DFT results

orthorhombic Fe4GaAl3 (Pmmm) was studied in phonons alone in PBEsol, with the spins held in order, at 300 K, where its electron mean free path due to electron-phonon scattering at 300 K equals 4.78 nm and its phonon contribution to the electrical resistivity at 300 K equals 45.38 micro-ohm cm.